When the H_i defect in Ag2SrSiS4 in I222 is calculated with r²SCAN with HSE06 band edges, the ZPL position for electron capture by a center of charge +1 is 1.09 eV and the E_rel (e⁻ capture at q = +1) is 1.45 eV. When InLiCs2Cl6 in R-3m is calculated with r²SCAN+rVV10, the Cl 3p-band center vs. VBM (occupied states) is -1.11 eV.